Calculated properties

SevenNet-0 (machine-learned potential) gives orthorhombic AgInSTe (#24) a ΔHf of -0.35 eV atom⁻¹.

DFT-r2SCAN predicts that monoclinic Hf3Ag2In2 (#12) has a ΔHf of -0.10 eV atom⁻¹.

r²SCAN+rVV10 predicts that rhombohedral Ba2PdCu (#160) has a ΔHf of -0.30 eV atom⁻¹.

DFT-r2SCAN gives tetragonal HfZrSb (#129) a ΔHf of -0.64 eV atom⁻¹.

MACE-MPA-0 (machine-learned potential) predicts that monoclinic ordered Mg0.25Zn0.75HfN2 (#5) has a ΔHf of -1.05 eV atom⁻¹.

r²SCAN+rVV10 predicts that CsKPuCl6 (P-31c) has a ΔHf of -2.25 eV atom⁻¹.

DFT-r2SCAN predicts that Cu2CdGeTe2S2 (C2) has a ΔHf of -0.34 eV atom⁻¹.

r²SCAN+rVV10 gives monoclinic C10H10O12Zn2 (#14) a ΔHf of -0.90 eV atom⁻¹.

DFT-r2SCAN gives rhombohedral CaMgSe2 (#160) a ΔHf of -1.79 eV atom⁻¹.

DFT-r2SCAN predicts that hexagonal LaRhIn (#189) has a ΔHf of -0.81 eV atom⁻¹.

DFT-r2SCAN predicts that cubic ordered Ba0.5Sr0.5Hf0.5Zr0.5O3 (#216) has a ΔHf of -3.60 eV atom⁻¹.

optB88-vdW predicts that Au2CuPbSe4 (I-42m) (remark: doubtful: it includes the strain energy of another functional's geometry) has a ΔHf of -0.04 eV atom⁻¹.